DFT results

Compound & Space group & Theory & Result \\
\hline
ZrTi3Ni2 & C2/m & r²SCAN & EFG Vzz (Zr) 3.82 ×10²¹ V/m²; EFG asymmetry (Zr) 0.31; magnitude of the Zr quadrupole coupling constant 16.3 MHz; highest ν_NQR(Zr) 4.78 MHz \\
Mn₂AgAu₉ & P4/mmm, #123 & r²SCAN & EFG Vzz (Mn) -0.09 ×10²¹ V/m²; magnitude of the Mn quadrupole coupling constant 0.714 MHz; highest ν_NQR(Mn) 0.209 MHz \\
NpCCl & C2/m, #12 & r2SCAN+rVV10 & EFG Vzz (C) -3.51 ×10²¹ V/m²; EFG asymmetry (C) 0.14; EFG Vzz (Cl) 1.16 ×10²¹ V/m²; EFG asymmetry (Cl) 0.61; magnitude of the Cl quadrupole coupling constant 2.28 MHz; highest ν_NQR(Cl) 1.21 MHz \\
ordered Ba₀.₅Sr₀.₅Ni₂V₂O₈ & I-4c2, #120 & r2SCAN+U & EFG Vzz (Ba) -0.71 ×10²¹ V/m²; EFG asymmetry (Ba) 0.00; magnitude of the Ba quadrupole coupling constant 4.03 MHz; highest ν_NQR(Ba) 2.01 MHz; EFG Vzz (Sr) -1.79 ×10²¹ V/m²; EFG asymmetry (Sr) 0.00 \\
C₆H₄Br₂ & P2₁/c, #14 & r2SCAN+rVV10 & EFG Vzz (Br) 73.4 ×10²¹ V/m²; EFG asymmetry (Br) 0.06; magnitude of the Br quadrupole coupling constant 548 MHz; highest ν_NQR(Br) 274 MHz \\
Sc₃Zr₂N₄ & R-3m, #166 & r²SCAN & EFG Vzz (Zr) -0.78 ×10²¹ V/m²; EFG asymmetry (Zr) 0.00; magnitude of the Zr quadrupole coupling constant 3.32 MHz; highest ν_NQR(Zr) 0.997 MHz \\
Cs2PbSnI6 & P4/mmm & r2SCAN+rVV10 & EFG Vzz (Sn) -0.54 ×10²¹ V/m²; EFG asymmetry (Sn) 0.00 \\
GdSI & Pmmn, #59 & r2SCAN+rVV10 & EFG Vzz (Gd) 3.13 ×10²¹ V/m²; EFG asymmetry (Gd) 0.11; magnitude of the Gd quadrupole coupling constant 96.1 MHz; highest ν_NQR(Gd) 48.2 MHz; EFG Vzz (S) -0.36 ×10²¹ V/m²; EFG asymmetry (S) 0.92 \\
Ba3NiRu2O9 & P63/mmc & r2SCAN+U & EFG Vzz (Ni) -0.54 ×10²¹ V/m²; EFG asymmetry (Ni) 0.89; magnitude of the Ni quadrupole coupling constant 2.12 MHz; highest ν_NQR(Ni) 1.19 MHz; EFG Vzz (Ru) -0.96 ×10²¹ V/m²; EFG asymmetry (Ru) 0.25 \\
C26H18I2N2Pd & P-1 & r2SCAN+rVV10 & EFG Vzz (N) -3.09 ×10²¹ V/m²; EFG asymmetry (N) 0.90; magnitude of the N quadrupole coupling constant 1.53 MHz; highest ν_NQR(N) 1.49 MHz; EFG Vzz (I) 57.5 ×10²¹ V/m²; EFG asymmetry (I) 0.14 \\
Cs₂Ce(PO₄)₂ & P-3m1, #164 & r²SCAN & EFG Vzz (P) -2.73 ×10²¹ V/m²; EFG asymmetry (P) 0.00 \\
SrCu₂Au₁₀ & Fmmm, #69 & r²SCAN & EFG Vzz (Cu) 2.89 ×10²¹ V/m²; EFG asymmetry (Cu) 0.44; magnitude of the Cu quadrupole coupling constant 15.4 MHz; highest ν_NQR(Cu) 7.93 MHz \\
VNiGa & I4mm, #107 & r²SCAN & EFG Vzz (V) 2.19 ×10²¹ V/m²; EFG asymmetry (V) 0.28; magnitude of the V quadrupole coupling constant 2.76 MHz; highest ν_NQR(V) 0.586 MHz; EFG Vzz (Ni) -0.67 ×10²¹ V/m²; EFG asymmetry (Ni) 0.07 \\
LaNi2GeP & I4mm & r²SCAN & EFG Vzz (La) -1.06 ×10²¹ V/m²; EFG asymmetry (La) 0.00; magnitude of the La quadrupole coupling constant 5.29 MHz; highest ν_NQR(La) 1.13 MHz; EFG Vzz (Ni) -1.14 ×10²¹ V/m²; EFG asymmetry (Ni) 0.92 \\
LaPd₃Si & Imma, #74 & r²SCAN & EFG Vzz (La) 5.40 ×10²¹ V/m²; EFG asymmetry (La) 0.16; magnitude of the La quadrupole coupling constant 26.9 MHz; highest ν_NQR(La) 5.75 MHz; EFG Vzz (Si) -2.85 ×10²¹ V/m²; EFG asymmetry (Si) 0.66 \\
Mg14FeCrO16 & Pmmm & r2SCAN+U & EFG Vzz (Fe) 18.2 ×10²¹ V/m²; EFG asymmetry (Fe) 0.02; EFG Vzz (Cr) -8.25 ×10²¹ V/m²; EFG asymmetry (Cr) 0.71; magnitude of the Cr quadrupole coupling constant 29.9 MHz; highest ν_NQR(Cr) 16.2 MHz \\